Simulation summary

compound	system	method	migration barrier (along [0 0 1]) [eV]
orthorhombic disilicon dinitride oxide	Ar_i migration, charge state 0	DFT (r2SCAN)	0.81